First-principles data

BaRb$_{6}$I$_{8}$ [Fm-3m] was studied in r2SCAN+SOC, where its band gap E$_{g}$ including spin-orbit coupling (r2SCAN) equals 4.37 eV. CH$_{5}$ClNO$_{3}$PZn [P2$_{1}$/c] was studied in r2SCAN+SOC, where its band gap E$_{g}$ including spin-orbit coupling (r2SCAN) equals 5.45 eV. Within r2SCAN+SOC, Ba$_{7}$BrClF$_{12}$ [P-6] is found to have a band gap E$_{g}$ including spin-orbit coupling (r2SCAN) of 6.13 eV. TlHIBr [R3m] was studied in r2SCAN+SOC, where its band gap E$_{g}$ including spin-orbit coupling (r2SCAN) equals 3.11 eV. C$_{9}$H$_{9}$ClO [Fdd2] was studied in r2SCAN+SOC, where its band gap E$_{g}$ including spin-orbit coupling (r2SCAN) equals 3.15 eV. Within r2SCAN+SOC, K$_{2}$ZnGeF$_{6}$ [R-3, No. 148] is found to have a band gap E$_{g}$ including spin-orbit coupling (r2SCAN) of 3.83 eV. Within r2SCAN+SOC, SrBr$_{2}$·2H$_{2}$O [C2/m] is found to have a band gap E$_{g}$ including spin-orbit coupling (r2SCAN) of 5.05 eV. Rb$_{3}$GeSe$_{3}$ [C2/m] was studied in r2SCAN+SOC, where its band gap E$_{g}$ including spin-orbit coupling (r2SCAN) equals 2.19 eV. VLi$_{2}$NaS$_{4}$ [I-42m] was studied in r2SCAN+SOC, where its band gap E$_{g}$ including spin-orbit coupling (r2SCAN) equals 1.68 eV. Within r2SCAN+SOC, RbClO3 [R3m] is found to have a band gap E$_{g}$ including spin-orbit coupling (r2SCAN) of 5.65 eV. TcKCl$_{3}$ [C2/c] was studied in r2SCAN+SOC, where its band gap E$_{g}$ including spin-orbit coupling (r2SCAN) equals 2.03 eV. Within r2SCAN+SOC, Tl$_{3}$LaB$_{4}$O$_{12}$ [R32] is found to have a band gap E$_{g}$ including spin-orbit coupling (r2SCAN) of 2.03 eV. Within r2SCAN+SOC, TlLuBeS3 [Cmcm] is found to have a band gap E$_{g}$ including spin-orbit coupling (r2SCAN) of 2.34 eV. Within r2SCAN+SOC, ScTl$_{2}$CsCl$_{6}$ [R-3] is found to have a band gap E$_{g}$ including spin-orbit coupling (r2SCAN) of 3.93 eV. Within r2SCAN+SOC, HgH$_{2}$SCl$_{2}$ [Cmc2$_{1}$] is found to have a band gap E$_{g}$ including spin-orbit coupling (r2SCAN) of 2.79 eV. C$_{11}$H$_{10}$N$_{2}$O$_{4}$ [P-1] was studied in r2SCAN+SOC, where its band gap E$_{g}$ including spin-orbit coupling (r2SCAN) equals 3.22 eV. KLiMg2Br6 [C2/c] was studied in r2SCAN+SOC, where its band gap E$_{g}$ including spin-orbit coupling (r2SCAN) equals 4.71 eV. Within r2SCAN+SOC, AgScF4 [P21/c] is found to have a band gap E$_{g}$ including spin-orbit coupling (r2SCAN) of 2.69 eV. Within r2SCAN+SOC, LiLuC$_{2}$O$_{6}$ [R-3] is found to have a band gap E$_{g}$ including spin-orbit coupling (r2SCAN) of 5.19 eV. Within r2SCAN+SOC, ordered KSr$_{0.5}$Ca$_{0.5}$F$_{3}$ [P2$_{1}$/c] is found to have a band gap E$_{g}$ including spin-orbit coupling (r2SCAN) of 7.38 eV. KNa2AlH6 [R3] was studied in r2SCAN+SOC, where its band gap E$_{g}$ including spin-orbit coupling (r2SCAN) equals 3.34 eV. Within r2SCAN+SOC, V$_{2}$RbCs$_{3}$O$_{7}$ [C2/m] is found to have a band gap E$_{g}$ including spin-orbit coupling (r2SCAN) of 3.90 eV. Within r2SCAN+SOC, ZnSrRbCl$_{5}$ [C2/c] is found to have a band gap E$_{g}$ including spin-orbit coupling (r2SCAN) of 5.35 eV. C$_{11}$H$_{9}$NO$_{4}$ [P-1] was studied in r2SCAN+SOC, where its band gap E$_{g}$ including spin-orbit coupling (r2SCAN) equals 2.35 eV.